Calculated properties

Crystal  Symmetry  Functional  Remark  Result
Ba2Zn4Sn3Si  P4mm, no. 99  r2SCAN  -  magnetic moment 0.00 μB per formula unit
Zr2Mn4P3  P-62m, no. 189  r2SCAN  -  net moment per formula unit 0.00 μB
C15 NbCo2  Fd-3m, no. 227  PBE  doubtful  total spin moment 0.05 μB per formula unit
Ba8Bi16O47S  Cm  HSEsol  -  total magnetic moment per formula unit 0.00 μB